According to DFT (LDA), NbMn<sub>4</sub>Mg (No. 216) has a net magnetic moment of 0.00 μB/formula unit.
At the PBE+U level, Mg2CoZn2O5 (R-3m) (remark: another spin order may be lower) shows a net magnetic moment of 3.0 μB/formula unit.
At the DFT (r2SCAN) level, SrZn<sub>2</sub>O(TeO<sub>3</sub>)<sub>2</sub> (No. 155) shows a net magnetic moment of 0.00 μB/formula unit.
According to r2SCAN+U, Zn<sub>4</sub>Fe<sub>2</sub>O<sub>7</sub> (No. 11) has a net magnetic moment of 0.00 μB/formula unit.
At the DFT (r2SCAN) level, Rb<sub>2</sub>ReO<sub>4</sub> (No. 12) shows a net magnetic moment of 0.00 μB/formula unit.
At the r2SCAN+U level, Rb<sub>3</sub>BiPu<sub>2</sub>O<sub>9</sub> (No. 5) shows a net magnetic moment of 0.00 μB/formula unit.
According to DFT (r2SCAN), CsYCdTe<sub>3</sub> (No. 160) has a net magnetic moment of 0.00 μB/formula unit.
At the HSEsol level, Mg<sub>2</sub>GeSe<sub>4</sub> (No. 62) shows a net magnetic moment of 0.00 μB/formula unit.
According to DFT (r2SCAN), Ca<sub>2</sub>Co<sub>2</sub>Cl (No. 194) (remark: the magnetic order is undecided) has a net magnetic moment of 0.00 μB/formula unit.
At the r2SCAN+rVV10 level, Y<sub>4</sub>O<sub>5</sub> (No. 5) shows a net magnetic moment of 0.00 μB/formula unit.
According to PBE+D3, POF<sub>3</sub> (No. 164) has a net magnetic moment of 0.00 μB/formula unit.
At the rev-vdW-DF2 level, Tl<sub>3</sub>PS<sub>4</sub> (No. 217) shows a net magnetic moment of 0.00 μB/formula unit.
At the DFT (r2SCAN) level, Sr2CuO2I (R-3m) shows a net magnetic moment of 0.00 μB/formula unit.
At the DFT (r2SCAN) level, TiVN (No. 129) shows a net magnetic moment of 0.00 μB/formula unit.
At the DFT-PBEsol level, FeCu<sub>3</sub>Co<sub>4</sub>Mn<sub>4</sub>Ni<sub>4</sub> (No. 107) (remark: another spin order may be lower) shows a net magnetic moment of 20.93 μB/formula unit.
At the DFT (r2SCAN) level, Sc<sub>2</sub>RuZn<sub>3</sub> (No. 166) shows a net magnetic moment of 0.00 μB/formula unit.